- Be₂AsBr (space group No. 122): r2SCAN volume 18.7 A^3/atom
- GaPt₄Pd₄ (space group No. 139): r2SCAN Drude plasma frequency 5.69 eV, root mean square (RMS) electron velocity on the Fermi surface 4.06 ×10⁵ m/s, figure of merit ρ0λ 7.27 ×10⁻¹⁶ Ω m², minimum unscreened plasma frequency 5.43 eV, largest principal plasma frequency 6.17 eV, product of bulk resistivity and mean free path (ρ0λ) along the optimal axis 6.43 ×10⁻¹⁶ Ω m²